DFT results

With r2SCAN+U+rVV10, we obtain for triclinic VO(HPO$_4$)·4H$_2$O in No. 2 a nearest neighbours (H–O) of 0.97 Å, a nearest neighbours (P–O) of 1.52 Å and a nearest neighbours (V–O) of 1.59 Å.
With DFT (r2SCAN), we obtain for MgTi2W in P4/mmm a nearest neighbours (Ti–W) of 2.70 Å and a nearest neighbours (Mg–Ti) of 3.01 Å.
Calculations on BaCa2Au in Cmcm with DFT (r2SCAN) yield a nearest neighbours (Ca–Au) of 3.10 Å and a nearest neighbours (Ba–Au) of 3.38 Å.
Calculations on cubic intermetallic AgAuZnAl in No. 216 with DFT (r2SCAN) yield a nearest neighbours (Ag–Al) of 2.73 Å, a nearest neighbours (Ag–Zn) of 2.73 Å and a nearest neighbours (Au–Zn) of 2.73 Å.
Calculations on triclinic cesium potassium oxide (CsK$_2$O) in No. 2 with r2SCAN+rVV10 yield a nearest neighbours (K–O) of 2.61 Å and a nearest neighbours (Cs–O) of 2.84 Å.
Calculations on cubic Fr$_2$AuSbCl$_6$ in No. 225 with r2SCAN+rVV10 yield a nearest neighbours (Sb–Cl) of 2.65 Å, a nearest neighbours (Au–Cl) of 2.67 Å and a nearest neighbours (Fr–Cl) of 3.76 Å.
Calculations on orthorhombic intermetallic Zr$_6$CoRh$_5$ in No. 71 with DFT (r2SCAN) yield a nearest neighbours (Zr–Rh) of 2.78 Å and a nearest neighbours (Zr–Co) of 2.82 Å.
Calculations on monoclinic indium gallium sulfide (In$_4$GaS$_6$) in No. 9 with r2SCAN+rVV10 yield a nearest neighbours (Ga–S) of 2.26 Å and a nearest neighbours (In–S) of 2.43 Å.
With DFT (r2SCAN), we obtain for SrIrP in P213 a nearest neighbours (Ir–P) of 2.28 Å and a nearest neighbours (Sr–P) of 3.09 Å.
With DFT (r2SCAN), we obtain for cubic intermetallic Nb$_6$PtAl in No. 200 a nearest neighbours (Nb–Nb) of 2.57 Å, a nearest neighbours (Nb–Pt) of 2.89 Å and a nearest neighbours (Nb–Al) of 2.90 Å.
With r2SCAN+rVV10, we obtain for monoclinic rhodium thorium iodide (RhTh$_2$I$_2$) in No. 12 a nearest neighbours (Rh–Th) of 2.83 Å and a nearest neighbours (Th–I) of 3.34 Å.
Calculations on Nd3CoGaS7 in P63 with DFT (r2SCAN) yield a nearest neighbours (Ga–S) of 2.24 Å, a nearest neighbours (Co–S) of 2.46 Å and a nearest neighbours (Nd–S) of 2.85 Å.
With DFT (r2SCAN), we obtain for monoclinic sodium scandium indium sulfide (Na$_3$Sc$_2$InS$_6$) in No. 12 a nearest neighbours (Sc–S) of 2.61 Å, a nearest neighbours (In–S) of 2.64 Å and a nearest neighbours (Na–S) of 2.84 Å.
With DFT (r2SCAN), we obtain for rhombohedral lithium bismuth antimonide (Li$_6$BiSb) in No. 166 a nearest neighbours (Li–Li) of 2.84 Å, a nearest neighbours (Li–Sb) of 2.84 Å and a nearest neighbours (Li–Bi) of 2.88 Å.
With DFT (r2SCAN), we obtain for Sc2Re3Si4 in P41212 a nearest neighbours (Re–Si) of 2.41 Å and a nearest neighbours (Sc–Si) of 2.70 Å.
With r2SCAN+rVV10, we obtain for monoclinic rubidium dysprosium yttrium sulfide (Rb$_2$DyYS$_4$) in No. 10 a nearest neighbours (Dy–S) of 2.76 Å, a nearest neighbours (Y–S) of 2.76 Å and a nearest neighbours (Rb–S) of 3.29 Å.
Calculations on trigonal sodium thallium rhenium chloride (NaTlReCl$_6$) in No. 163 with r2SCAN+rVV10 yield a nearest neighbours (Re–Cl) of 2.36 Å, a nearest neighbours (Na–Cl) of 2.76 Å and a nearest neighbours (Tl–Cl) of 3.12 Å.
Calculations on tetragonal cesium sodium chromium sulfide (CsNa$_2$CrS$_4$) in No. 121 with r2SCAN+rVV10 yield a nearest neighbours (Cr–S) of 2.12 Å, a nearest neighbours (Na–S) of 2.79 Å and a nearest neighbours (Cs–S) of 3.50 Å.
Calculations on ZrGa2 in Cmmm with DFT (r2SCAN) yield a nearest neighbours (Ga–Ga) of 2.71 Å and a nearest neighbours (Zr–Ga) of 2.77 Å.
Calculations on orthorhombic hafnium copper germanide (Hf$_3$Cu$_2$Ge$_3$) in No. 63 with DFT (r2SCAN) yield a nearest neighbours (Cu–Ge) of 2.36 Å and a nearest neighbours (Hf–Ge) of 2.76 Å.
Calculations on monoclinic Y$_6$BiP$_3$Se$_2$ in No. 12 with DFT (r2SCAN) yield a nearest neighbours (Y–P) of 2.77 Å, a nearest neighbours (Y–Se) of 2.95 Å and a nearest neighbours (Y–Bi) of 3.04 Å.
Calculations on monoclinic manganese vanadium chloride (MnV$_2$Cl$_6$) in No. 12 with r2SCAN+U+rVV10 yield a nearest neighbours (V–Cl) of 2.49 Å and a nearest neighbours (Mn–Cl) of 2.53 Å.
With DFT (r2SCAN), we obtain for FePd6Cu5 in Cmmm a nearest neighbours (Fe–Pd) of 2.57 Å and a nearest neighbours (Pd–Cu) of 2.58 Å.
Calculations on rhombohedral Sn$_2$TeSe in No. 166 with r2SCAN+rVV10 yield a nearest neighbours (Sn–Se) of 3.01 Å and a nearest neighbours (Sn–Te) of 3.15 Å.
Calculations on ThNF in R-3m with DFT (r2SCAN) yield a nearest neighbours (Th–N) of 2.37 Å and a nearest neighbours (Th–F) of 2.61 Å.
With r2SCAN+rVV10, we obtain for triclinic C$_9$H$_9$BrN$_2$O$_4$ in No. 2 a nearest neighbours (C–Br) of 1.89 Å.
Calculations on KPuO2 in R-3m with DFT (r2SCAN) yield a nearest neighbours (Pu–O) of 2.39 Å and a nearest neighbours (K–O) of 2.83 Å.
With r2SCAN+rVV10, we obtain for C20H13ClO3 in P-1 a nearest neighbours (C–H) of 1.08 Å, a nearest neighbours (C–O) of 1.21 Å, a nearest neighbours (C–C) of 1.39 Å and a nearest neighbours (C–Cl) of 1.73 Å.
Calculations on orthorhombic gallium neptunium oxide (GaNpO) in No. 59 with DFT (r2SCAN) yield a nearest neighbours (Np–O) of 2.35 Å and a nearest neighbours (Ga–Ga) of 2.58 Å.
With r2SCAN+rVV10, we obtain for KTh2Se6 in Immm a nearest neighbours (Se–Se) of 2.73 Å, a nearest neighbours (Th–Se) of 2.97 Å and a nearest neighbours (K–Se) of 3.36 Å.
Calculations on hexagonal Fr$_3$TeSe in No. 174 with r2SCAN+rVV10 yield a nearest neighbours (Se–Se) of 2.41 Å, a nearest neighbours (Fr–Se) of 3.63 Å and a nearest neighbours (Fr–Te) of 3.86 Å.
With r2SCAN+U+rVV10, we obtain for K2SrMnCl6 in P21/c a nearest neighbours (Mn–Cl) of 2.53 Å, a nearest neighbours (Sr–Cl) of 2.84 Å and a nearest neighbours (K–Cl) of 3.10 Å.